Task: estimate the r2SCAN result for Zr₂Ru₅SiB₂ (P4/mbm, no. 127).
Answer: states at the Fermi level 0.35 per eV per atom

Q: What does r2SCAN give for La₂NiGa₁₂ (P4/nbm, no. 125)?
A: The quadrupole coupling size (Ni) is 7.37 MHz and the highest NQR line (Ni) is 3.69 MHz.

Task: estimate the r2SCAN result for Ga2B4As3Sb3 (P3m1).
Answer: bulk modulus 94 GPa

Q: What does r2SCAN+SOC give for CaLuAgS3 (C2/m)?
A: The valence spin splitting is 0.00 meV, the valence spin splitting coefficient α is 0.00 eV Å, the conduction spin splitting is 0.00 meV and the conduction spin splitting coefficient α is 0.00 eV Å.

Q: What does r2SCAN+rVV10 give for Sr2CaSe3 (Immm)?
A: The quadrupole coupling size (Ca) is 0.744 MHz and the highest NQR line (Ca) is 0.155 MHz.

Task: estimate the r2SCAN+SOC result for GaSiS₃ (P-31m, no. 162).
Answer: undoped Seebeck coefficient (900 K) -344 μV/K

Q: What does PBEsol+DMFT give for WMoS₄ (Amm2, no. 38)?
A: The largest lasting moment of a d shell in the paramagnet is 0.000 μB and the largest instantaneous moment of a d shell is 1.720 μB.

Q: What does r2SCAN give for Cs₃LiCd₂F₉ (P-3m1, no. 164)?
A: The calculated whole band gap of the insulating spin is 5.71 eV.

Q: What does r2SCAN give for Hf₆RhGa₂ (P-62m, no. 189)?
A: The mean interband ε2 from 800 to 2500 nm is 29.

Q: What does HSE03 give for τ-MnAl (P4/mmm) (remark: doubtful)?
A: The volume is 15.3 Å³ per atom.

Task: estimate the B3LYP result for NaLiTeO₄ (I-4, no. 82) ([110] axis strained uniaxially by +2.4%).
Answer: calculated smallest direct gap 5.082 eV, energy relative to the unstrained cell 0.710 meV/atom and uniaxial stress, positive in tension 0.573 GPa

Task: estimate the HSE06 result for SbAsO₄ (C2/c, no. 15).
Answer: calculated band gap 3.97 eV

Q: What does r2SCAN+U give for Sr₃Mn₂TaO₉ (P-3m1, no. 164)?
A: The mean Bader charge (Sr) is 1.63 e, the mean Bader charge (Mn) is 1.94 e, the mean Bader charge (Ta) is 2.96 e and the mean Bader charge (O) is -1.30 e.

Task: estimate the r2SCAN+rVV10 result for P21/c CaTiSiO5(100) on Cmcm BaPdS2(010).
Answer: work of separation 0.53 J/m², shortest distance across 2.72 Å and interface dipole 0.66 eV

Q: What does PBEsol give for MgNb₂Be₂Ge₂ (Immm, no. 71)?
A: The bulk modulus is 129 GPa.

Q: What does r2SCAN give for AcAg₂Cd (Fm-3m, no. 225)?
A: The formation energy is -0.21 eV per atom.

Task: estimate the r2SCAN+U result for Ba₄YFe₃O₁₂ (P-1, no. 2).
Answer: energy above hull 9 meV/atom and density 5.85 g/cm³

Task: estimate the r2SCAN+U result for ZrVSi₂O₇ (C2, no. 5).
Answer: electron density of states mass 2.8 m_e, effective density of conduction states at 300 K 1.2e+20 per cm³, distance to the next conduction band of its spin 0.20 eV, hole density of states mass 29 m_e, effective density of valence states at 300 K 4e+21 per cm³ and distance to the next valence band of its spin 0.00 eV

Task: estimate the r2SCAN+rVV10 result for K₂AuVSe₄ (Fddd, no. 70).
Answer: energy above hull 13 meV/atom, cohesive energy 3.62 eV/atom, density 4.82 g/cm³ and formation energy with spin-orbit coupling -0.950 eV/atom

Q: What does r2SCAN give for Sc₂ZrCo₉ (R-3m, no. 166)?
A: The magnetisation is 0.88 T and the spin polarisation at Fermi level is -56 %.

Task: estimate the r2SCAN result for TaSb₃O₈ (Pc, no. 7) (remark: signs depend on the cell's orientation).
Answer: Pockels coefficient (r31) -0.70 pm/V, Pockels coefficient (r33) -0.68 pm/V, Pockels coefficient (r11) 0.36 pm/V and Pockels coefficient (r21) 0.22 pm/V

Q: What does r2SCAN give for BaCe₂CoN₄ (Cmcm, no. 63)?
A: The calculated band gap is 0.54 eV.

Task: estimate the r2SCAN+rVV10 result for Ba₄Te₃Se (Cmmm, no. 65).
Answer: energy above hull 15 meV/atom, cohesive energy 4.56 eV/atom, density 5.07 g/cm³ and formation energy with spin-orbit coupling -2.164 eV/atom

Task: estimate the r2SCAN+rVV10 result for Cs₂PdBr₂F₄ (I4/mmm, no. 139).
Answer: volume 22.7 Å³ per atom